DFT (r2SCAN) predicts that the Mössbauer signal from 121Sb nuclei in Ba2NdSbO6 in Fm-3m, cubic has a δ_IS (Sb, rel. to InSb) of 8.32 mm/s and a quadrupolar coupling constant at the Sb nucleus of 0.00 mm/s. r2SCAN+U gives the (20-1) surface of Sr2Co(BO3)2 in C2/m (ending in O over B) a surface energy of 1.02 J m⁻². r2SCAN with HSE06 band edges predicts that a magnesium-for-gallium substitution in SrGaAlS4 (strontium gallium aluminum sulfide) in P4/nbm, tetragonal (remark: further charges may be stable) has a zero-phonon line energy E_ZPL for capture of an electron by the defect with charge 0 of 2.93 eV, a reorganisation energy λ for electron capture by a centre of charge 0 of 0.73 eV, an average phonon energy for electron capture in charge state 0 of 35 meV, a lower limit on the Huang–Rhys factor for electron capture by a center of charge 0 of 21.0, a classical electron capture barrier ΔE_b (initial charge 0) of 1.67 eV and an emission maximum assuming radiative electron capture by a center of charge 0 of 2.20 eV. DD-RSH-CAM predicts that a silver monovacancy in Ag2InAlSe4 (silver indium aluminum selenide) in I-4, tetragonal (site 2c at 0 0.5 0.25) has a (0/−) charge transition level above the VBM of 0.09 eV and a (0/−) charge transition level below the CBM of 2.01 eV. DFT-PBEsol predicts that MgCdSSe in Pmm2, orthorhombic (at 1 GPa) has a minimum optical phonon frequency ω_min at the Γ point (imaginary modes negative) of 59.66 1/cm, a lattice thermal conductivity at room temperature, averaged over x, y and z of 7.394 W/m·K and a mean phonon thermal conductivity κ_ph at room temperature, excluding phonon-isotope scattering of 7.612 W/m·K. DFT (LDA) gives Hg4Se2STe in Amm2, orthorhombic a formation energy from the elements of -0.17 eV atom⁻¹. DFT (r2SCAN) predicts that silver fluorophosphate in C2/c, monoclinic has a pressure coefficient of the band gap dE_g/dP of -36.1 meV/GPa, a computed V(dE_g/dV) of 1.95 eV, a computed volume deformation potential of the minimum direct band gap of 2.10 eV and a bulk modulus (K) of 54.1 GPa. GW (G0W0 from r2SCAN) gives zinc-blende MgSe in F-43m a computed band gap E_g of 4.40 eV. In the lab, it shows a band gap of 4.05 eV (zinc blende, 300 K). HSE06 + SOC predicts that electron carriers in KSbO2 in C2/c, monoclinic has a maximum power factor divided by relaxation time at room temperature of 3.4 ×10¹⁰ W/(m K² s), a maximum power factor divided by relaxation time at 600 K of 9.4 ×10¹⁰ W/(m K² s) and a maximum power factor divided by relaxation time at 900 K of 17 ×10¹⁰ W/(m K² s). r2SCAN+D3(BJ) predicts that hafnium disulphide in R-3m, rhombohedral (+1% uniaxial strain along [0001], other dimensions held) has a total energy per atom referenced to zero strain of 0.137 meV/atom and a σ (uniaxial, tension positive) of 0.327 GPa. r2SCAN+rVV10 predicts that Hf2Sb3Te in Cm, monoclinic has an unscreened plasma frequency of 2.97 eV, an RMS Fermi velocity of 4.65 ×10⁵ m/s, a ρ_0 × λ of 27.4 ×10⁻¹⁶ Ω m², a minimum plasma energy ħω_p of 2.46 eV, a Drude plasma energy (maximum over directions) of 3.35 eV and a resistivity × MFP along the best axis of 21.3 ×10⁻¹⁶ Ω m². DFT (r2SCAN) predicts that LaFeCo3B (lanthanum iron cobalt boride) in P6/mmm, hexagonal has a real relative permittivity (n² − k²) at 633 nm of 4.5 and an imaginary part of the dielectric function at 633 nm of 25. DFT (r2SCAN) gives Hf2TiS4 (hafnium titanium sulfide) in C2/m, monoclinic a number of electrons in occupied 5d states per Hf atom of 3.0, a number of electrons in occupied 3d states per Ti atom of 2.9, a mean energy of the filled titanium 3d states measured from the Fermi level of -2.13 eV, a number of electrons in occupied 3p states per S atom of 4.6 and a mean energy of the filled sulfur 3p states measured from the Fermi level of -4.80 eV. DFT (r2SCAN) gives BaSrCaSeO6 in F-43m, cubic a number of electrons in occupied 5p states per Ba atom of 5.9, a mean energy of the filled barium 5p states measured from the valence band edge of -10.39 eV, a number of electrons in occupied 4p states per Se atom of 1.3, a mean energy of the filled selenium 4p states measured from the valence band edge of -5.92 eV, a number of electrons in occupied 2p states per O atom of 5.1 and a mean energy of the filled oxygen 2p states measured from the valence band edge of -2.13 eV. hybrid DFT (HSE06) predicts that a neutral H interstitial in SrSnO3 in P21/m (30-atom cell) has a largest host-atom relaxation distance of 0.473 Å. r2SCAN+rVV10 predicts that Sc(0001) bonded to Ru-terminated caesium chloride-structured RuSi(111) has a separation between the metal and substrate slabs of 1.58 Å.